Computed values

Formula, Symmetry, Functional, Result
MnGaICl4, C2/m, r2SCAN+U+rVV10, hole DOS mass mdh 5.8 m₀; effective valence band density of states (300 K) 3.5e+20 cm^-3; valence-band separation Ev1 − Ev2 within the VBM spin channel 0.11 eV
GaSb3Se6, Cmc21, r2SCAN+rVV10, hole DOS mass mdh 1.7 m₀; effective valence band density of states (300 K) 5.6e+19 cm^-3; energy spacing of the two uppermost valence bands 0.06 eV